Simulation summary

We ran r2SCAN and r2SCAN+rVV10 on triclinic SnBSe3 (P1, no. 1) and found that its highest polar LO phonon frequency is 649 cm⁻¹.

When CaFe2O4-type strontium indate is calculated with r2SCAN, the highest polar LO phonon frequency is 607 cm⁻¹.

We ran r2SCAN and HSE06 on cubic gadolinium zirconate (Fd-3m, no. 227) and found that its highest polar LO phonon frequency is 691 cm⁻¹.

When hexagonal Dy3(SeO3)4F (P6_3mc, no. 186) is calculated with r2SCAN (remark: has imaginary modes), the highest polar LO phonon frequency is 893 cm⁻¹.

When CuAs2O4 (P42/mbc) is calculated with r2SCAN and HSE06, the highest polar LO phonon frequency is 777 cm⁻¹.

When orthorhombic silver indium sulfide (Pna2_1, no. 33) is calculated with r2SCAN, the highest polar LO phonon frequency is 344 cm⁻¹.